First-principles data

1. Sn5Co2La4 in No. 12: DFT-PBEsol conventional cell volume (22 atoms) 550.6 Å³
2. hcp Pd in No. 194: DFT-r2SCAN conventional cell volume (2 atoms) 30.10 Å³